First-principles data

We ran r2SCAN with HSE06 band edges on Se replacing P in skutterudite iridium triphosphide [No. 204] (Δμ at the growth limit of lowest defect ΔHf) and found that its formation energy with Fermi level in mid gap is 1.15 eV. We ran r2SCAN with HSE06 band edges on Ho replacing La in barium lanthanum tantalum oxide (Ba2LaTaO6) [No. 14] (Δμ at the growth limit of lowest defect ΔHf) (remark: further charges may be stable) and found that its formation energy with Fermi level in mid gap is 0.36 eV. When a Sr vacancy defect in strontium niobium nitride (Sr2NbN3) [No. 15] (8f site at (0.24, 0.2, 0.86), most favorable growth conditions for the defect) is calculated with r2SCAN with HSE06 band edges (remark: further charges may be stable), the formation energy with Fermi level in mid gap is 2.65 eV. When N replacing Se in spinel CdSc2Se4 (Δμ at the growth limit of lowest defect ΔHf) is calculated with r2SCAN+rVV10 with HSE06 band edges, the formation energy with Fermi level in mid gap is 1.82 eV. We ran r2SCAN with HSE06 band edges on Sn on In's site in InPS4 [I-4] (in the growth that favours it most) (remark: further charges may be stable) and found that its formation energy with Fermi level in mid gap is 0.87 eV. When interstitial N in barium zinc nitride (Ba2ZnN2) [No. 139] (Δμ at the growth limit of lowest defect ΔHf) is calculated with r2SCAN with HSE06 band edges, the formation energy with Fermi level in mid gap is 2.03 eV. When F replacing O in C16H10Cl4O6Zn [No. 2] (Wyckoff 2i, x = 0.03, y = 0.97, z = 0.68, at equilibrium with the decomposition phases) is calculated with r2SCAN+rVV10 with HSE06 band edges (remark: further charges may be stable), the formation energy with Fermi level in mid gap is 2.20 eV. When a Dy-on-K antisite in potassium dysprosium sulfide (KDyS2) [No. 166] (Δμ at the growth limit of lowest defect ΔHf) is calculated with r2SCAN+rVV10 with HSE06 band edges (remark: further charges may be stable), the formation energy with Fermi level in mid gap is -0.96 eV. When Ga replacing Si in β-silicon nitride [No. 176] (Δμ at the growth limit of lowest defect ΔHf) is calculated with r2SCAN with HSE06 band edges (remark: further charges may be stable), the formation energy with Fermi level in mid gap is 0.38 eV. We ran r2SCAN with HSE06 band edges on a Zn vacancy defect in strontium zinc nitride (Sr2ZnN2) [No. 139] (Δμ at the growth limit of lowest defect ΔHf) and found that its formation energy with Fermi level in mid gap is 1.19 eV. We ran r2SCAN with HSE06 band edges on the H interstitial in calcium metasilicate-walstromite (Δμ at the growth limit of lowest defect ΔHf) and found that its formation energy with Fermi level in mid gap is 1.25 eV. We ran r2SCAN+rVV10 with HSE06 band edges on interstitial H in SrMg2Sb2 [P-3m1] (in the growth that favours it most) and found that its formation energy with Fermi level in mid gap is 1.47 eV.